1. MgAg₈Sn₂ in No. 12: r²SCAN unit-cell volume 409.4 Å³, number of formula units Z 2, volume per atom 18.61 Å³
2. ZrHg₃ in No. 221: GGA-PBEsol conventional cell volume (Z = 1) 83.48 Å³
3. MnAu₃ in No. 194: GGA-PBEsol (remark: not the ground state) volume of the unit cell 131.0 Å³, number of formula units Z 2
4. PbHf₂SiO₈ in No. 44: GGA-PBEsol unit cell volume 277.9 Å³, number of atoms in the cell 24, volume per atom 11.58 Å³
5. Co₃Al₄ in No. 12: GGA-PBEsol volume of the conventional unit cell (Z = 2) 177.0 Å³, volume per atom 12.64 Å³
6. CaAl₂Ga₄ in No. 139: HSE unit-cell volume (14 atoms) 268.5 Å³
7. TiRu₂GeO₈ in No. 71: GGA-PBE volume of the conventional unit cell (Z = 2) 255.5 Å³
8. C₁₄H₁₄IN₃O₂ in No. 2: r2SCAN+rVV10 unit cell volume (Z = 2) 703.1 Å³